{"formula": "non-crystalline In0.55Zn0.35Al0.1O1.33", "xc": "r2SCAN+rVV10", "remark": "a learned potential made the glass", "density [g/cm³]": 6.13}
{"formula": "MgAl2O4 spinel", "sg": "Fd-3m", "xc": "r²SCAN", "density [g/cm³]": 3.59, "energy above competing phases [meV/atom]": -41, "cohesive energy [eV/atom]": 6.15, "expt.": "density 3.55 g/cm³ (spinel), cohesive energy 6.101 eV per atom"}
{"formula": "Hg6S5Se", "sg": "P31m", "xc": "r²SCAN", "density [g/cm³]": 7.501, "lattice constant c [Å]": 6.896, "mean distance from the Hg site to its 4 nearest neighbours [Å]": 2.586}
{"formula": "Ba2CrS4", "sg": "Pnma", "xc": "r²SCAN", "density [g/cm³]": 4.04, "energy above competing phases [meV/atom]": 30, "cohesive energy [eV/atom]": 4.52}
{"formula": "Nb5MoB12", "sg": "P6/mmm", "xc": "r²SCAN", "density [g/cm³]": 6.96, "energy above competing phases [meV/atom]": 43, "cohesive energy [eV/atom]": 6.90, "states at Fermi level [per eV per atom]": 0.38}
{"formula": "Mg3BiN", "sg": "P63/mmc", "xc": "r²SCAN", "density [g/cm³]": 5.21, "cohesive energy [eV/atom]": 2.96, "states at Fermi level [per eV per atom]": 0.159}
{"formula": "CaAg2S2", "sg": "I41/amd", "xc": "r²SCAN", "density [g/cm³]": 4.92, "cohesive energy [eV/atom]": 3.76}
{"formula": "RhAu8", "sg": "I4/mmm", "xc": "r²SCAN", "density [g/cm³]": 18.12, "energy above competing phases [meV/atom]": 55, "cohesive energy [eV/atom]": 3.59, "states at Fermi level [per eV per atom]": 0.50}